Formula & Symmetry & Functional & Remark & Result \\
\hline
Pd3Al intermetallic & Pm-3m & r2SCAN meta-GGA & - & unit-cell volume (4 atoms) 58.04 Å³ \\
Li4PaO5 & I4/m & r2SCAN meta-GGA & - & unit cell volume (20 atoms) 204.8 Å³ \\
lutetium zirconium nitride LuZrN2 & R-3m & DFT (PBEsol) & - & unit cell volume (hexagonal axes) 147.3 Å³; number of atoms in the cell 12 \\
lithium lanthanum iodide Li3LaI6 & C2/m & r2SCAN+rVV10 & - & cell volume (Z = 2) 693.4 Å³; volume per atom 34.67 Å³ \\
ordered AgIn0.5Al0.5SSe & P1 & rev-vdW-DF2 & - & unit cell volume (8 atoms) 198.8 Å³ \\
Ba2CdBi2 intermetallic & Cmc21 & WC & - & cell volume (Z = 4) 773.6 Å³; volume per atom 38.68 Å³ \\
rock-salt PbTe & Fm-3m & DFT (PBEsol) & - & unit cell volume (8 atoms) 265.8 Å³ \\
calcium tin sulfide Ca2SnS3 & P-3m1 & r2SCAN meta-GGA & - & unit-cell volume (Z = 1) 143.6 Å³ \\
Cs3B2C6 & R-3m & r2SCAN+rVV10 & - & unit cell volume (hexagonal axes) 1082 Å³; number of atoms in the cell 33 \\
NaBi2ScO6 & R3 & r2SCAN meta-GGA & - & unit cell volume (hexagonal axes) 421.2 Å³; number of formula units Z 3 \\
skutterudite-type NiSb3 & - & SevenNet-l3i5 (machine-learned potential) & - & cell volume (Z = 8) 788.3 Å³; volume per atom 24.63 Å³ \\
TaMoS4 & P-6m2 & PBE+D3(BJ) & - & unit cell volume 108.3 Å³; number of formula units Z 1 \\
NaAgZnSnS4 & I-4 & DFT (PBEsol) & - & unit-cell volume 371.3 Å³; number of atoms in the cell 16 \\
MgCd2S2Se & I-4m2 & DFT (PBEsol) & - & cell volume V (Z = 2) 301.3 Å³ \\
LuPtP & P-6m2 & r2SCAN meta-GGA & - & cell volume 54.51 Å³; number of formula units Z 1; volume per atom 18.17 Å³ \\
magnesium cadmium zinc selenide MgCdZn5Se7 & R3m & MACE-MPA-0 (machine-learned potential) & - & unit cell volume (hexagonal axes) 1053 Å³; number of atoms in the cell 42; volume per atom 25.08 Å³ \\
Mo4SeTe7 & Pm & rev-vdW-DF2 & - & unit cell volume 297.2 Å³; number of formula units Z 1; volume per atom 24.77 Å³ \\
ordered Mg0.5Cd0.5B2 & Pmmm & DFT (PBEsol) & - & unit cell volume 60.86 Å³; number of atoms in the cell 6 \\
scandium zinc germanide ScZnGe & P-62m & DFT-LDA & - & unit cell volume 148.0 Å³; number of formula units Z 3; volume per atom 16.44 Å³ \\
Mn3Co2IrSi6 & C2/m & r2SCAN meta-GGA & - & unit-cell volume 261.2 Å³; number of formula units Z 2 \\
InBN2 & P-6m2 & rev-vdW-DF2 & - & unit-cell volume 154.5 Å³; number of atoms in the cell 12; volume per atom 12.87 Å³ \\
silver copper antimonide AgCuSb & F-43m & PET-OMAD-S (machine-learned potential) & - & unit cell volume 237.9 Å³; number of atoms in the cell 12 \\
yttrium chloride Y2Cl3 & C2/m & r2SCAN meta-GGA & - & cell volume 526.6 Å³; number of formula units Z 4 \\
ordered MgVI0.5Br3.5 & Cm & BEEF-vdW & not the ground state & cell volume 712.8 Å³; number of atoms in the cell 24 \\
CuPt-type In0.5Ga0.5As & - & DFT (PBEsol) & - & unit cell volume (hexagonal axes, 12 atoms) 305.4 Å³; volume per atom 25.45 Å³ \\
Sc2ZrN3 & Immm & r2SCAN meta-GGA & - & conventional cell volume 139.0 Å³; number of formula units Z 2 \\
Mg2CdY3Au2Ag & Amm2 & r2SCAN meta-GGA & - & volume of the conventional unit cell (Z = 2) 409.1 Å³ \\
cesium bismuth oxide CsBiO3 & Pm-3m & DFT-LDA & - & volume of the unit cell (5 atoms) 81.72 Å³ \\
NdPd2Si2 & I4/mmm & DFT (PBEsol) & - & volume of the unit cell (Z = 2) 171.9 Å³ \\
PdAu3H & P4/mmm & DFT (PBEsol) & - & cell volume 68.05 Å³; number of atoms in the cell 5; volume per atom 13.61 Å³ \\
GeSi3C3Sn & P3m1 & TPSS & - & unit-cell volume (8 atoms) 113.5 Å³; volume per atom 14.19 Å³ \\
magnesium cadmium oxide MgCd2O3 & Cm & SevenNet-l3i5 (machine-learned potential) & - & cell volume (12 atoms) 185.7 Å³ \\